DFT results

1. CaCo4O8 (C2/m): r2SCAN+U 3d orbital population per Co atom (occupied states) 7.1, centre of gravity of the occupied Co 3d states with respect to the top of the valence band -2.61 eV, 2p orbital population per O atom (occupied states) 4.9, centre of gravity of the occupied O 2p states with respect to the top of the valence band -3.60 eV
2. Ti₂V₂Mo (C2/m): DFT-r2SCAN elastic stiffness constant C46 12.3 GPa
3. Cu₃Au(111) on top of HfO₂(101) (tetragonal zirconia type): r2SCAN+rVV10 with HSE06 band edges n-SBH 2.36 eV
4. FrTl₂NbS₄ (I-42m), +0.8% [110] uniaxial strain: DFT-PBEsol static k value 15.1
5. Sc₃Ag₃VS₈ (R-3m): HISS D(E) averaged from about 0.4 eV below to about 0.4 eV above E_F 0.388 states/eV per atom, spin polarisation near the Fermi level 15.42 %, largest atomic spin magnetic moment 1.881 Bohr magnetons
6. CsLuZnF₆ (P312), using the CsScZnF₆ cell parameters: DD-r2SCANH theoretical lowest direct band-gap energy E_dir 11.31 eV
7. SrSn₂As₂(0001)/AlSb(111)B stack: r2SCAN+rVV10 shortest interatomic distance across the interface 2.48 angstrom, potential step due to the interface dipole -0.282 eV
8. MoMnP (Pnma): DFT-r2SCAN elastic stiffness constant C44 115 GPa, elastic stiffness constant C55 108 GPa, elastic stiffness constant C66 156 GPa
9. (-121)-oriented ScTi₉N₉ surface (P-1), terminated by ScTi₉N₉ over ScTi₉N₉: DFT-r2SCAN E_surf 1.56 J/m²
10. BaAg₂GeSeS₃ (P1): r2SCAN+rVV10 and r2SCAN (remark: signs depend on the cell's orientation) piezo coefficient d11 -4.2 pC/N, piezo coefficient d12 2.6 pC/N, piezo coefficient d13 -0.6 pC/N, piezo coefficient d14 -2.2 pC/N, piezo coefficient d15 1.3 pC/N, piezo coefficient d16 0.1 pC/N
11. ordered PbSe₀.₅S₁.₅ (Pmc2₁): PET-MAD-S 1.6 (machine-learned potential) bulk modulus B 50 GPa
12. GaCl₃ (C2/m): r2SCAN+rVV10 principal EFG component V_zz at the Ga site -10.7 ×10²¹ V/m², asymmetry parameter η of the Ga EFG tensor 0.83, Ga quadrupolar coupling constant C_Q (absolute value) 44.2 MHz, highest Ga NQR frequency 24.5 MHz
13. Mg8PtZn2 (C2/m): DFT-r2SCAN unscreened Drude plasma energy 5.99 eV, lowest bare plasma energy over all polarisations 5.59 eV, ħω of the lowest plasmon 11.67 eV, −ε_1/ε_2 at 633 nm 1.1, opaque-surface solar absorptance α_sol 22 %, T_lum (film thickness 10 nm) 18 %
14. Bi on BP(110): r2SCAN with HSE06 band edges (remark: this method failed a lab check: a barrier's change between two contacts on one III–V crystal; this method failed a lab check: a barrier's change between two nitrides or other such compounds on Si or Ge) n-SBH 1.37 eV, p-SBH 0.57 eV
15. Sr₃Rh₂Ga₄ (C2/m): DFT-r2SCAN optical absorption per unit volume of a small spherical particle in water between 400 and 700 nm 23 μm²/μm³, optical absorption per unit volume of a small spherical particle in water between 700 and 1350 nm 6.1 μm²/μm³
16. monolayer MoSe₂ stacked on monolayer SnS₂: r2SCAN+rVV10 interface binding energy 14.74 meV/Å², separation between the two sheets 3.465 angstrom, interface dipole barrier -0.022 eV
17. Bi₂STeI₂ (P3m1): r2SCAN+rVV10 m_h* (harmonic average over directions) 0.839 m_e
18. Ba₂MnI₆ (P2₁/c): r2SCAN+U+rVV10 atomic volume 39.9 A^3/atom
19. ilmenite-type ZnSnO₃, Sn_Zn, defect formation energy minimized over growth conditions: r2SCAN with HSE06 band edges (remark: further charges may be stable) ΔH_f (E_F = E_VBM + E_g/2) -2.38 eV
20. (001)-oriented SbSeBr surface (P2₁/m): r2SCAN+D4 E_surf 0.19 J/m²
21. Mg₂NiAu₄ (I4/mmm): DFT-r2SCAN principal EFG component V_zz at the Mg site 1.66 ×10²¹ V/m², asymmetry parameter η of the Mg EFG tensor 0.39, Mg quadrupolar coupling constant C_Q (absolute value) 7.97 MHz, highest Mg NQR frequency 2.32 MHz
22. VCu (Cmmm): DFT-r2SCAN magnetization M 0.00 μ_B/atom
23. Rb₂Pt(OH)₆ (P-3): r2SCAN+rVV10 energy above the hull (EAH) 6 meV atom⁻¹, cohesive energy 3.82 eV per atom, ρ 4.74 g cm⁻³, formation enthalpy with spin-orbit coupling -1.234 eV per atom
24. Ga₃AlN₃As (Pm): SevenNet-0 (machine-learned potential) lowest optical phonon frequency at Γ (imaginary shown as negative) 74.45 cm-1
25. PrFeGe₂O₇ (P2₁/c): r2SCAN+U bulk modulus B 140 GPa
26. Fe2Pt5Zn (I4/mmm): MACE-MPA-0 (machine-learned potential) (remark: without LO-TO splitting) highest Γ-point phonon frequency 242 cm-1
27. YBiTe (P4/nmm): r2SCAN+rVV10 reflectance at a wavelength of 450 nm 41 %, reflectance at a wavelength of 550 nm 34 %, reflectance at a wavelength of 633 nm 33 %, reflectance at a wavelength of 650 nm 36 %
28. Ta₂Nb₇ (C2/m), at a pressure of 8 GPa: DFT (LDA) theoretical energy gap 0.00 eV
29. La₂Ag₃Zn₄Ga (P-4m2): DFT-r2SCAN elastic stiffness constant C11 97.9 GPa, elastic stiffness constant C12 58.0 GPa, elastic stiffness constant C13 73.0 GPa, elastic stiffness constant C33 84.6 GPa, elastic stiffness constant C44 18.8 GPa, elastic stiffness constant C66 4.9 GPa
30. Pd₃Si₂ (P-3m1): DFT-PBEsol lowest optical phonon frequency at Γ (imaginary shown as negative) 98.62 cm-1
31. Zn5SnSi (P4/mmm): DFT-HSE06 atomic volume 18.0 A^3/atom
32. Pr2Cu2O5 (Pbam): DFT-r2SCAN ΔE to next VB (same spin) 0.00 eV